DFT results

With r2SCAN with HSE06 band edges, we obtain for Cl on O's site in SrTiO3 (space group P4mm) (site 1b at 0.5 0.5 0.02, in the growth that favours it most) (remark: further charges may be stable; By its imaginary polar vibration the perfect crystal would distort at 0 K, and these numbers are for the undistorted form) a ΔEf(q = 0) with the Fermi energy at the VBM of 2.57 eV. Calculations on an O atom occupying a N lattice site in CaSiN2 (space group Pbca) (8c site (0.2, 0.57, 0.41), most favorable growth conditions for this defect) with r2SCAN with HSE06 band edges (remark: further charges may be stable) yield a ΔEf(q = +1) with the Fermi energy at the VBM of -1.80 eV and a ΔEf(q = -1) with the Fermi energy at the VBM of 5.98 eV. Calculations on a Te monovacancy in Sc2GeTe4 (space group C2/m) (4i site, fractional coordinates 0.12, 0, 0.46, growth regime where this defect forms most readily) with r2SCAN+rVV10 with HSE06 band edges (remark: further charges may be stable) yield a ΔEf(q = +2) with the Fermi energy at the VBM of 1.69 eV and a ΔEf(q = 0) with the Fermi energy at the VBM of 3.02 eV. With r2SCAN+rVV10 with HSE06 band edges, we obtain for Si vacancy in La3CuSiSe7 (space group P63) (in the growth that favours it most) (remark: further charges may be stable) a ΔEf(q = 0) with the Fermi energy at the VBM of 2.37 eV, a ΔEf(q = -2) with the Fermi energy at the VBM of 4.46 eV and a ΔEf(q = -4) with the Fermi energy at the VBM of 7.45 eV. Calculations on a Zr atom occupying an Y lattice site in Y2Mo4O15 (space group P21/c) (at the allowed chemical potentials that minimize its formation energy) with r2SCAN with HSE06 band edges (remark: further charges may be stable) yield a ΔEf(q = +1) with the Fermi energy at the VBM of -2.92 eV and a ΔEf(q = 0) with the Fermi energy at the VBM of 0.68 eV. Calculations on a F monovacancy in KSc2F7 (space group Cmmm) (site 8q at 0.19 0.14 0.5, in the growth that favours it most) with r2SCAN with HSE06 band edges (remark: further charges may be stable) yield a ΔEf(q = +1) with the Fermi energy at the VBM of -6.58 eV, a ΔEf(q = 0) with the Fermi energy at the VBM of 0.65 eV and a ΔEf(q = -1) with the Fermi energy at the VBM of 8.79 eV. With r2SCAN with HSE06 band edges, we obtain for a Li atom occupying a Sr lattice site in SrCaSi (space group Pnma) (at the allowed chemical potentials that minimize its formation energy) a ΔEf(q = 0) with the Fermi energy at the VBM of 1.33 eV and a ΔEf(q = -1) with the Fermi energy at the VBM of 1.35 eV. Calculations on Tb on Ba's site in yavapaiite-type BaGe(PO4)2 (space group C2/m) (in the growth that favours it most) with r2SCAN with HSE06 band edges yield a ΔEf(q = +1) with the Fermi energy at the VBM of -1.27 eV and a ΔEf(q = -1) with the Fermi energy at the VBM of 7.51 eV. With r2SCAN with HSE06 band edges, we obtain for an Al monovacancy in ordered Ga0.25Al0.75N (space group Cm) (Wyck. 2a, frac. coords. 0.75 0 0.08, most defect-favoring growth limit) a ΔEf(q = +3) with the Fermi energy at the VBM of 4.94 eV, a ΔEf(q = -2) with the Fermi energy at the VBM of 11.45 eV and a ΔEf(q = -3) with the Fermi energy at the VBM of 14.53 eV. Calculations on a Dy atom occupying a Zn lattice site in ZnAlAsSe (space group R3m) (at the allowed chemical potentials that minimize its formation energy) with r2SCAN with HSE06 band edges yield a ΔEf(q = +1) with the Fermi energy at the VBM of 0.59 eV, a ΔEf(q = -1) with the Fermi energy at the VBM of 5.03 eV and a ΔEf(q = -2) with the Fermi energy at the VBM of 8.00 eV. With r2SCAN with HSE06 band edges, we obtain for Ge on Si's site in Ge2SiO6 (space group C2/c) (in the growth that favours it most) a ΔEf(q = 0) with the Fermi energy at the VBM of 0.26 eV. With r2SCAN+rVV10 with HSE06 band edges, we obtain for interstitial H in In4AsP3 (space group Amm2) (in the growth that favours it most) (remark: further charges may be stable) a ΔEf(q = +1) with the Fermi energy at the VBM of 0.97 eV and a ΔEf(q = -1) with the Fermi energy at the VBM of 3.13 eV. Calculations on a La atom occupying a Ca lattice site in Ca2Ti3O8 (space group C2/m) (at the allowed chemical potentials that minimize its formation energy) with r2SCAN with HSE06 band edges (remark: further charges may be stable) yield a ΔEf(q = +1) with the Fermi energy at the VBM of -3.60 eV. With r2SCAN with HSE06 band edges, we obtain for a N atom occupying an O lattice site in ordered Mg0.25Cd0.75O (space group Pmmm) (Wyckoff site 1g, x = 0, y = 0.5, z = 0.5, growth conditions minimizing the defect's E_form) a ΔEf(q = -1) with the Fermi energy at the VBM of 4.09 eV. With r2SCAN with HSE06 band edges, we obtain for La vacancy in LaS2 (space group Pnma) (in the growth that favours it most) (remark: further charges may be stable) a ΔEf(q = -2) with the Fermi energy at the VBM of 3.14 eV and a ΔEf(q = -3) with the Fermi energy at the VBM of 3.87 eV. Calculations on a native H interstitial in In(SeO3)(OH) (space group P-1) (at the allowed chemical potentials that minimize its formation energy) with r2SCAN with HSE06 band edges yield a ΔEf(q = +1) with the Fermi energy at the VBM of -1.77 eV, a ΔEf(q = 0) with the Fermi energy at the VBM of 1.33 eV and a ΔEf(q = -1) with the Fermi energy at the VBM of 4.53 eV. Calculations on Eu on Ca's site in Ca3Ga2P4 (space group C2/c) (site 4e at 0 0.1 0.25, in the growth that favours it most) with r2SCAN with HSE06 band edges yield a ΔEf(q = +2) with the Fermi energy at the VBM of 0.77 eV, a ΔEf(q = +1) with the Fermi energy at the VBM of -0.06 eV, a ΔEf(q = 0) with the Fermi energy at the VBM of 0.11 eV and a ΔEf(q = -1) with the Fermi energy at the VBM of 1.91 eV. With r2SCAN with HSE06 band edges, we obtain for Sb on Ge's site in Zn2GeSiN4 (space group P21) (in equilibrium with the phases into which the crystal would decompose) a ΔEf(q = +1) with the Fermi energy at the VBM of 0.30 eV. With r2SCAN+rVV10 with HSE06 band edges, we obtain for an Al atom occupying an As lattice site in As2Se3 (space group C2/m) (4i site, fractional coordinates 0.3, 0, 0.86, growth regime where this defect forms most readily) (remark: further charges may be stable) a ΔEf(q = 0) with the Fermi energy at the VBM of -0.03 eV. With r2SCAN with HSE06 band edges, we obtain for a C atom occupying an O lattice site in LiNbO2 (space group R3m) (Wyck. 3a, frac. coords. 0 0 0.59, most defect-favoring growth limit) a ΔEf(q = -2) with the Fermi energy at the VBM of 4.36 eV. Calculations on O vacancy in La2MgNiO6 (space group R-3) (in the growth that favours it most) with r2SCAN with HSE06 band edges (remark: further charges may be stable) yield a ΔEf(q = +2) with the Fermi energy at the VBM of -1.63 eV, a ΔEf(q = +1) with the Fermi energy at the VBM of -0.59 eV and a ΔEf(q = 0) with the Fermi energy at the VBM of 1.63 eV. With r2SCAN with HSE06 band edges, we obtain for a native Zn interstitial in BaZnF4 (space group Cmc21) (at the allowed chemical potentials that minimize its formation energy) (remark: further charges may be stable) a ΔEf(q = +2) with the Fermi energy at the VBM of -7.45 eV, a ΔEf(q = +1) with the Fermi energy at the VBM of -1.64 eV and a ΔEf(q = 0) with the Fermi energy at the VBM of 2.91 eV. With r2SCAN with HSE06 band edges, we obtain for a S atom occupying a F lattice site in K5Y2Si4O13F (space group P21/m) (at the allowed chemical potentials that minimize its formation energy) a ΔEf(q = 0) with the Fermi energy at the VBM of 2.02 eV and a ΔEf(q = -1) with the Fermi energy at the VBM of 4.12 eV. Calculations on interstitial Te in Ga2Te3 (space group Cc) (in the growth that favours it most) with r2SCAN+rVV10 with HSE06 band edges (remark: further charges may be stable) yield a ΔEf(q = +2) with the Fermi energy at the VBM of 1.61 eV, a ΔEf(q = +1) with the Fermi energy at the VBM of 1.66 eV, a ΔEf(q = 0) with the Fermi energy at the VBM of 1.68 eV, a ΔEf(q = -1) with the Fermi energy at the VBM of 3.01 eV and a ΔEf(q = -2) with the Fermi energy at the VBM of 4.21 eV.